{"compound": "tetrataenite (NiFe)", "system": "+3% strain along [100], no Poisson relaxation", "method": "optPBE-vdW", "lowest optical phonon at the zone centre (negative if imaginary) [cm⁻¹]": 185.8}
{"compound": "Ti3Si4C7", "space_group": "#160", "system": "ε_biax = -2% in the (10-10) plane", "method": "r2SCAN", "lowest optical phonon at the zone centre (negative if imaginary) [cm⁻¹]": 36.33, "mean electronic relative permittivity": 11.06, "long-wavelength refractive index (mean over directions)": 3.326}
{"compound": "TaWMo2N4", "space_group": "#25", "method": "PBEsol", "lowest optical phonon at the zone centre (negative if imaginary) [cm⁻¹]": 127.4, "electron-phonon coupling constant λ": 0.920, "electrons' mean free path at 300 K [nm]": 3.178}
{"compound": "HfTiGe2O8", "space_group": "#82", "method": "r2SCAN", "lowest optical phonon at the zone centre (negative if imaginary) [cm⁻¹]": 150.7, "mean electronic relative permittivity": 5.166, "long-wavelength refractive index (mean over directions)": 2.273, "birefringence (extraordinary less ordinary index)": -0.092}
{"compound": "Cd3SnSe4", "space_group": "I-42m", "system": "-2% uniaxial strain along [100]", "method": "HSE06", "lowest optical phonon at the zone centre (negative if imaginary) [cm⁻¹]": 36.04}
{"compound": "Hf2PdAl3", "space_group": "R-3m", "method": "PBEsol", "lowest optical phonon at the zone centre (negative if imaginary) [cm⁻¹]": 107.3, "resistivity from phonons at 300 K (in the basal plane) [μΩ cm]": 44.03, "resistivity from phonons at 300 K (along c) [μΩ cm]": 26.24, "electron-phonon coupling constant λ": 0.346, "electrons' mean free path at 300 K [nm]": 4.796}
{"compound": "rock-salt TaC", "space_group": "#225", "system": "ε_biax = -1% in the (110) plane", "method": "PET-OMat-S (machine-learned potential)", "lowest optical phonon at the zone centre (negative if imaginary) [cm⁻¹]": 517.1}
{"compound": "PbSe2", "space_group": "I4/mcm", "method": "PBEsol", "lowest optical phonon at the zone centre (negative if imaginary) [cm⁻¹]": -47.95}
{"compound": "Zr3PtSe8", "space_group": "#164", "system": "under 1.5 GPa", "method": "rVV10", "lowest optical phonon at the zone centre (negative if imaginary) [cm⁻¹]": 21.75}
{"compound": "H", "space_group": "P63/mmc", "system": "at 4 GPa", "method": "r2SCAN+D3(BJ)", "remark": "doubtful: two programs disagree under rVV10", "lowest optical phonon at the zone centre (negative if imaginary) [cm⁻¹]": -261.8}
{"compound": "Cr2Rh3Pt4", "space_group": "#12", "method": "SevenNet-0 (machine-learned potential)", "remark": "not the ground state", "lowest optical phonon at the zone centre (negative if imaginary) [cm⁻¹]": 47.66}
{"compound": "VAsO5", "space_group": "#129", "system": "using the VPO5 cell parameters", "method": "PET-OMat-S+D3(BJ) (machine-learned potential)", "lowest optical phonon at the zone centre (negative if imaginary) [cm⁻¹]": -89.96}